When CaK6I8 [No. 225] is calculated with r2SCAN+rVV10, the cell volume (Z = 4) is 2696 Å³ and the volume per atom is 44.94 Å³.
We ran r2SCAN+D3(BJ) on PdCuBr6 [C2/m] and found that its cell volume (Z = 2) is 431.0 Å³ and its volume per atom is 26.94 Å³.
When TaSnBaNaO6 [No. 216] is calculated with HSE06, the cell volume is 525.2 Å³ and the number of atoms in the cell is 40.
We ran Stillinger-Weber (force field) on ordered Cd0.8Hg0.2Se0.2Te0.8 [No. 119] and found that its cell volume is 652.1 Å³ and its number of atoms in the cell is 20.
When Al5As2PSb2 [No. 5] is calculated with MACE-MPA-0 (machine-learned potential), the cell volume is 499.5 Å³ and the number of formula units Z is 2.
When tetragonal InTlTe2 [No. 140] is calculated with PBEsol, the cell volume (Z = 4) is 499.0 Å³.
When SnRhTi [No. 194] is calculated with r²SCAN, the cell volume (6 atoms) is 100.5 Å³.
When W4S5Se3 [P3m1] is calculated with GFN1-xTB (tight binding), the cell volume is 211.5 Å³, the number of formula units Z is 1 and the volume per atom is 17.63 Å³.
When Ni2TaLaGe2 [No. 164] is calculated with PBEsol, the cell volume is 103.2 Å³ and the number of atoms in the cell is 6.
When MnNiBi2O6 [No. 14] is calculated with r2SCAN+U, the cell volume (20 atoms) is 231.8 Å³.
When half-Heusler IrNbGe is calculated with PBEsol, the cell volume is 211.5 Å³ and the number of atoms in the cell is 12.
We ran r²SCAN on Al4NiTb [No. 63] and found that its cell volume is 409.2 Å³ and its number of atoms in the cell is 24.